crystal	symmetry	theory	result
Fm-3m Mg2Ge(110) on Fdd2 Ba3P4(100), fit 2	-	r2SCAN+rVV10	shortest distance across the interface 2.45 angstrom
CeSnAsN	R-3m	r2SCAN+rVV10	layer exfoliation energy 30.6 meV/Å^2; energy per atom required to isolate a layer from the bulk 52 meV/atom; interlayer binding energy for an energetically more favourable stacking 39.8 meV/Å^2